First-principles data

Q: What does HSE06 give for an Ag<sub>i</sub> center in amorphous Si<sub>42.86</sub>N<sub>57.14</sub> (at.%) (remark: this method missed its lab check in oxides; a learned potential made the glass; only 2 of 6 sites gave a value)?
A: The standard deviation over sites of the vertical level above valence band (charge +1 to +2) is 0.26 eV.

Q: What does HSE06 give for interstitial Cu in amorphous ZrO2 (remark: this method missed its lab check; a learned potential made the glass)?
A: The standard deviation over sites of the vertical level above valence band (charge +3 to +2) is 0.36 eV, the standard deviation over sites of the vertical level above valence band (charge +2 to +1) is 0.33 eV, the standard deviation over sites of the vertical level above valence band (charge +1 to +2) is 0.24 eV, the standard deviation over sites of the vertical level above valence band (charge 0 to +1) is 0.21 eV and the standard deviation over sites of the vertical level above valence band (charge -1 to 0) is 0.16 eV.

Task: estimate the HSE06 result for a H<sub>O</sub> center in amorphous Al<sub>28.57</sub>Mg<sub>14.29</sub>O<sub>57.14</sub> (at.%) (remark: this method missed its lab check; a learned potential made the glass; only 2 of 6 sites gave a value).
Answer: standard deviation over sites of the vertical level above valence band (charge 0 to -1) 0.16 eV